Simulation summary

With HSE06, we obtain for MgSn2WO6 (R3) a p-type Fermi surface complexity factor calculated with the HSE06 hybrid functional of 1.0, a smallest principal hole effective mass (HSE06) of 0.47 m₀, a largest principal hole effective mass (HSE06) of 0.49 m₀, a minimum vertical separation between the two highest valence bands near the VBM (HSE06) of 2.53 eV, an assured HSE06 complexity factor for holes of 1.0 and an assured hole density-of-states effective mass (HSE06) of 0.48 m₀.